DFT results

β-AlxIn1−xGaO3 (x = 0.5)/β-Ga2O3 heterojunction, pseudomorphic on β-Al0.5In0.5GaO3(001) / a dielectric-dependent hybrid + spin-orbit coupling (remark: this method failed a lab check: barrier for holes) / VBM of the first layer relative to the second layer: 0.122 eV
Ca4GeBr5 (space group C2/m) / r2SCAN+rVV10 / electric field gradient Vzz at Ge: 23.9 ×10²¹ V/m² / asymmetry parameter of the electric field gradient at Ge: 0.26 / magnitude of CQ(Ge): 113 MHz / highest-frequency Ge NQR line: 18.8 MHz
InSbS4(101) (space group Imma, orthorhombic), terminated by half a layer of Sb over 3 S, from the bulk band edges / HSE06 / surface ionization energy: 6.2 eV
CdMgSSe (space group R3m, rhombohedral) / HSE06 / computed band gap: 2.2 eV
HgPu(SO4)2 (space group C2/m) / r2SCAN+rVV10 / spin polarization P of the electric current: 100 %
boron phosphide (BP) (space group R-3m, rhombohedral), at 300 K / r2SCAN / κph: 360 W m-1 K-1 / lattice thermal conductivity κl in the absence of isotopic disorder: 400 W m-1 K-1 / polycrystalline lattice thermal conductivity (100 nm grain size): 94 W m-1 K-1 / lattice component of thermal diffusivity: 170 mm²/s / heat capacity at constant volume (Cv): 2.10 MJ/(m³ K) / anharmonic phonon line width in % of frequency (heat-capacity-weighted average): 0.13 [observed: BP (zincblende, F-43m): thermal conductivity 4.6 W/(cm K)]
magnesium cobalt sulfide (MgCo2S4) (space group Fd-3m, cubic) / r2SCAN shifted to the HSE06 gap / direct contribution to the absorption coefficient at 589 nm: 0.00 per μm / ideal solar cell efficiency η (thickness L = 0.5 μm, direct absorption): 6.9 %
EuB6 (space group Pm-3m) / r2SCAN0 / computed band gap: 0.0 eV
BaSr2CaS4 (space group P2/m) / r2SCAN+rVV10 / C11: 95.4 GPa / C12: 28.2 GPa / C13: 36.5 GPa / C22: 95.1 GPa / C23: 36.7 GPa / C33: 89.3 GPa
CaAg2SnSe4 (space group I222, orthorhombic) / r2SCAN+rVV10 and r2SCAN / C11: 86.5 GPa / C12: 22.7 GPa / C13: 33.1 GPa / C22: 58.7 GPa / C23: 23.4 GPa / C33: 32.1 GPa
tungsten disulphide (WS2) (space group P63/mmc, hexagonal), Sb_i diffusion, bulk 2H, neutral, unpaired electrons: 1 / HSE06 (remark: r2SCAN's barrier changed by -0.34 eV from the smaller supercell to the larger, so it may not be converged in the cell's size) / migration energy in the (0 0 1) plane: 0.71 eV
MgSe/CdS0.625Se0.375 on MgSe(110) / HSE06 + spin-orbit coupling / CBM of the second layer relative to the first layer: -1.206 eV / VBM of the first layer relative to the second layer: -0.559 eV / computed energy gap of the first layer: 3.523 eV / computed energy gap of the second layer: 1.758 eV
a-Nb0.6Ta0.4O2.5 deposited on Si / dielectric-dependent PBE0 (remark: a learned potential made the glass; this method failed its lab check) / computed insulator band gap: 5.055 eV
Ir2PtB2 (space group I4/mmm, tetragonal) / r2SCAN / CIE L*: 83 / a* coordinate in CIELAB color space: -1 / CIELAB b* (+ yellow, − blue): 9 / C* (CIELAB color): 9
Mg2CdZnS4 (space group R3m, rhombohedral) / SevenNet-l3i5 (machine-learned potential) / formation enthalpy: -1.1 eV atom⁻¹
C12H6N18ORb2 (space group C2/c) / HSE06 / computed smallest direct gap: 4.68 eV / computed electronic band gap Eg with SOC included: 4.68 eV